PBEsol+DMFT gives monoclinic Al1 Co1 Cu2 (C2/m) an electronic specific heat coefficient of 12.176 mJ/(mol K²).
PBEsol+DMFT predicts that a 2D sheet of 2H-vanadium diselenide (VSe2) (2 layers) has an electronic specific heat coefficient of 16.809 mJ/(mol K²).
PBEsol+DMFT gives orthorhombic Al2 B2 Ni1 V2 (Cmmm) (-3% biaxial strain in the (001) plane) an electronic specific heat coefficient of 11.060 mJ/(mol K²).
PBEsol+DMFT gives a (110)-oriented tetragonal Al4 Pt2 Rh1 Ru1 surface (P4mm) (4.3 Å film) an electronic specific heat coefficient of 17.464 mJ/(mol K²).
PBEsol+DMFT predicts that Mo2IrSi3 (P4/mmm) (+2% biaxial strain in the (110) plane) has an electronic specific heat coefficient of 10.458 mJ/(mol K²).
PBEsol+DMFT gives orthorhombic chromium monoboride (CrB) an electronic specific heat coefficient of 4.100 mJ/(mol K²).
PBEsol+DMFT predicts that W2VSi6 (C222) has an electronic specific heat coefficient of 6.093 mJ/(mol K²).
PBEsol+DMFT gives rhombohedral Co2 In2 Ni1 (R3m) an electronic specific heat coefficient of 103.65 mJ/(mol K²).